Simulation summary

formula & symmetry & system & method & remark & result \\
\hline
fresnoite-type barium titanium germanate & P4bm & - & DFT-r2SCAN & - & electron polaron coupling constant α 7.87; effective LO phonon energy ħω_LO 34 meV \\
Ge$_3$SiTi$_2$ & C222$_1$ & compare: mixture & LDA against the same mixture relaxed again & - & LDA energy relative to the mixture of competing phases -26 meV per atom \\
largely disordered Sr$_3$Ta/amorphous HfO$_2$ stack & - & - & r2SCAN with HSE06 band edges & a learned potential made the glass; doubtful & E$_F$ − E$_v$ at the interface 4.625 eV \\
O$_4$ScSe & Pc & - & DFT-HSE06 & - & calculated direct gap E$_g$^dir 4.96 eV; calculated band gap in the presence of spin-orbit coupling 4.85 eV \\
HgRuTh & Cmcm & - & DFT-r2SCAN & - & imaginary part of the interband dielectric function at 0.5 eV 80; imaginary part of the interband dielectric function at 0.75 eV 62; imaginary part of the interband dielectric function at 1 eV 55; imaginary part of the interband dielectric function at 1.25 eV 45; imaginary part of the interband dielectric function at 1.5 eV 31; imaginary part of the interband dielectric function at 2 eV 19 \\
B$_2$Co$_9$Si$_4$ & I$\bar{4}$2m & - & DFT-r2SCAN & - & theoretical density 7.39 g/cc; energy above the lowest-energy combination of other phases -4 meV per atom; E$_{coh}$ 5.25 eV/atom; density of states at the Fermi level 0.28 per eV per atom \\
PPd$_6$Sb$_2$ & P$\bar{6}$2m & - & DFT-r2SCAN & - & ΔH$_f$ -0.4 eV/atom \\
Sr$_2$GeO$_4$ (strontium orthogermanate) & Pna2$_1$ & O$_{\mathrm{i}}$, in the growth that favours it most & r2SCAN with HSE06 band edges & further charges may be stable & formation energy (E$_F$ = E$_g$/2) 1.45 eV \\
Ge$_2$Zn$_2$Zr & Cmcm & - & DFT-r2SCAN & - & bulk elastic modulus 109 GPa \\
BiO$_4$Rb$_2$Sb & C2 & -3% uniaxial strain along [100] & DFT-r2SCAN & - & longest Bi bond length in the first coordination shell 2.309 Å; mean ε$_{trans}$ 1.246 % \\
BaFeSi$_3$ & I4mm & - & DFT-r2SCAN & - & iron site moment 2.16 μ_B \\
AlBiMg$_{14}$ & P$\bar{6}$m2 & - & DFT-r2SCAN & - & volume per atom 22 A^3/atom \\